First-principles data

Within r2SCAN shifted to the HSE06 gap, monoclinic Cs3Ca(AsO4)2 (space group C2/m, no. 12) is found to have a photon energy hν at the 10 per micron onset of direct absorption of 1.52 eV and an ideal solar conversion efficiency of a 0.5 micron thick PV cell without phonon-assisted absorption of 29.0 %. Within r2SCAN shifted to the HSE06 gap, monoclinic Au3O2(CO3)2 (space group P2_1/c, no. 14) is found to have a photon energy hν at the 10 per micron onset of direct absorption of 1.24 eV and an ideal solar conversion efficiency of a 0.5 micron thick PV cell without phonon-assisted absorption of 27.5 %. Within r2SCAN shifted to the HSE06 gap, cubic Ba2LuPaO6 (space group Fm-3m, no. 225) is found to have a photon energy hν at the 10 per micron onset of direct absorption of 6.68 eV, an α_dir(589 nm) of 0.00 per μm and an ideal solar conversion efficiency of a 0.5 micron thick PV cell without phonon-assisted absorption of 0.0 %. Within r2SCAN shifted to the HSE06 gap, monoclinic Sr2N2Br (space group C2/c, no. 15) is found to have a photon energy hν at the 10 per micron onset of direct absorption of 1.23 eV and an ideal solar conversion efficiency of a 0.5 micron thick PV cell without phonon-assisted absorption of 26.1 %. Cs2NaCeF6 (space group Fm-3m) was studied in r2SCAN+U shifted to the HSE06 gap, where its photon energy hν at the 10 per micron onset of direct absorption equals 6.05 eV, its α_dir(589 nm) equals 0.00 per μm and its ideal solar conversion efficiency of a 0.5 micron thick PV cell without phonon-assisted absorption equals 0.0 %. cubic Rb2HgSe (space group Fm-3m, no. 225) was studied in r2SCAN+rVV10 shifted to the HSE06 gap, where its photon energy hν at the 10 per micron onset of direct absorption equals 2.86 eV, its α_dir(589 nm) equals 0.00 per μm and its ideal solar conversion efficiency of a 0.5 micron thick PV cell without phonon-assisted absorption equals 6.5 %. cubic Ba6PoO8 (space group Fm-3m, no. 225) was studied in r2SCAN shifted to the HSE06 gap, where its photon energy hν at the 10 per micron onset of direct absorption equals 3.88 eV, its α_dir(589 nm) equals 0.00 per μm and its ideal solar conversion efficiency of a 0.5 micron thick PV cell without phonon-assisted absorption equals 0.2 %. Within r2SCAN shifted to the HSE06 gap, TiSiO4 (space group F-43m) is found to have a photon energy hν at the 10 per micron onset of direct absorption of 6.11 eV, an α_dir(589 nm) of 0.00 per μm and an ideal solar conversion efficiency of a 0.5 micron thick PV cell without phonon-assisted absorption of 0.0 %.